When AlCNb3 in No. 221 is calculated with r²SCAN, the cell volume (Z = 1) is 78.83 Å³. When fcc Au is calculated with r²SCAN, the unit cell volume (4 atoms) is 70.27 Å³ and the volume per atom is 17.57 Å³.